DFT results

formula & space group & method & result \\
\hline
NiCuSn$_{2}$ & P$\bar{3}$m1, No. 164 & DFT-PBEsol & unit cell volume (Z = 1) 69.70 Å³ \\
HfSi$_{3}$O$_{8}$ & P2/m, No. 10 & DFT (LDA) & volume of the unit cell (12 atoms) 105.2 Å³ \\
marcasite-type NiSe$_{2}$ & Pnnm, No. 58 & DFT-r2SCAN & volume of the conventional unit cell 112.0 Å³; number of atoms in the cell 6 \\
Sc$_{2}$GaAlN$_{4}$ & P4/mmm, No. 123 & DFT-PBEsol & conventional cell volume 81.64 Å³; number of formula units Z 1; volume per atom 10.21 Å³ \\
TiNiP & Pnma, No. 62 & SevenNet-l3i5 (machine-learned potential) & volume of the unit cell 149.5 Å³; number of formula units Z 4 \\
TiFeRuAl & F-43m & DFT-r2SCAN & conventional cell volume (Z = 4) 213.9 Å³ \\
Fe$_{2}$RhCoAl$_{4}$ & P4/mmm, No. 123 & SevenNet-l3i5 (machine-learned potential) & unit cell volume 98.56 Å³; number of atoms in the cell 8; volume per atom 12.32 Å³ \\
Zr$_{2}$GeC MAX phase & P6$_{3}$/mmc, No. 194 & DFT-PBEsol & unit cell volume (Z = 2) 129.0 Å³; volume per atom 16.13 Å³ \\